Computed values

Formula & Symmetry & Functional & Result \\
\hline
Ge2Zn2SeTe3 & P3m1 & rev-vdW-DF2 & unit cell volume 253.3 Å³; number of atoms in the cell 8 \\
CsLiIn4Bi2 & P3m1 & MACE-MPA-0 (machine-learned potential) & unit cell volume 276.7 Å³; number of formula units Z 1 \\